{"compound": "Zn2Sn2AsP3", "space_group": "C2", "system": "As vacancy", "method": "DD-RSH-CAM", "transition level ε(+1/0) measured from the VBM [eV]": 0.67, "transition level ε(+1/0) measured down from the CBM [eV]": 0.80, "transition level ε(0/−1) measured from the VBM [eV]": 0.93, "transition level ε(0/−1) measured down from the CBM [eV]": 0.54}
{"compound": "Y3Mg3ZnGa2", "space_group": "P-62m", "method": "DFT (r2SCAN)", "main component Vzz of the EFG tensor at Y [×10²¹ V/m²]": -5.60, "asymmetry parameter η of the Y EFG tensor": 0.96, "main component Vzz of the EFG tensor at Mg [×10²¹ V/m²]": 0.12, "asymmetry parameter η of the Mg EFG tensor": 0.87, "Mg quadrupolar coupling magnitude [MHz]": 0.600, "position of the highest-frequency peak in the magnesium NQR spectrum [MHz]": 0.162}
{"compound": "C6H3O4N2Cl", "space_group": "#15", "method": "hybrid DFT (HSE06)", "calculated bandgap [eV]": 3.45}
{"compound": "CsPdCl3", "space_group": "#72", "method": "r2SCAN with spin–orbit coupling", "remark": "The undoped crystal's own electrons and holes change the coefficient by 10 μV/K or more up to 10¹⁸ per cm³ at 900 K, and the second set's often at heavier doping and lower temperature too. Those values hang on the gap, and on giving electrons and holes the same relaxation time. r2SCAN usually makes a gap too narrow. HSE06 gives these bands a gap of 3.05 eV; The holes are so heavy that they may hop rather than move in bands, which the calculation assumes", "Seebeck coefficient α at 900 K without doping [uV/K]": -706}
{"compound": "PNF2", "space_group": "#36", "system": "O(N) center", "method": "r2SCAN+rVV10 with HSE06 band edges", "remark": "further charges may be stable", "transition level ε(+1/−1) measured from the VBM [eV]": 3.85, "transition level ε(+1/−1) measured down from the CBM [eV]": 3.81}
{"compound": "YMnFeB2", "space_group": "#119", "method": "DFT (r2SCAN)", "main component Vzz of the EFG tensor at Fe [×10²¹ V/m²]": 2.45, "asymmetry parameter η of the Fe EFG tensor": 0.00, "main component Vzz of the EFG tensor at B [×10²¹ V/m²]": 1.00, "asymmetry parameter η of the B EFG tensor": 0.27, "B quadrupolar coupling magnitude [MHz]": 0.985, "position of the highest-frequency peak in the boron NQR spectrum [MHz]": 0.499}
{"compound": "Y3NS3", "space_group": "#62", "method": "DFT (r2SCAN)", "second-order elastic constant C44 [GPa]": 49.2, "second-order elastic constant C55 [GPa]": 44.2, "second-order elastic constant C66 [GPa]": 23.4}
{"compound": "Y8P3NSe4", "space_group": "R-3m", "method": "DFT (r2SCAN)", "elastic shear modulus [GPa]": 61.5, "modulus of elasticity [GPa]": 150, "Poisson ratio (ν)": 0.22, "density ρ [g cm⁻³]": 5.26, "bulk modulus (K) [GPa]": 90.8, "Ranganathan–Ostoja-Starzewski anisotropy index": 0.49}
{"compound": "Y3Rh2Ge", "space_group": "#71", "method": "DFT (r2SCAN)", "calculated bandgap [eV]": 0.00}
{"compound": "Zr10CuSn7", "space_group": "#162", "method": "DFT (r2SCAN)", "electron occupation of the 5p subshell per tin atom": 3.0, "mean energy of the filled tin 5p states measured from the Fermi level [eV]": -2.57}
{"compound": "hexagonal BaTiSi3O9(0001)/cubic ZnSe(111)A junction", "method": "r2SCAN+rVV10", "work of separation (WoS) [J/m²]": 1.20, "shortest film–substrate distance [Å]": 1.85, "interfacial dipole shift [eV]": 1.28}
{"compound": "Re5Al", "space_group": "Cmmm", "method": "DFT-PBEsol", "density of states within about 0.2 eV of the Fermi energy [states/eV per atom]": 0.960, "shear modulus (VRH average) [GPa]": 66.20, "Young's modulus (Voigt–Reuss–Hill average) [GPa]": 185.8, "Poisson's ratio νH in the Hill approximation": 0.403, "speed of sound (longitudinal, polycrystalline) [km/s]": 4.729, "transverse elastic wave velocity in the polycrystal [km/s]": 1.904}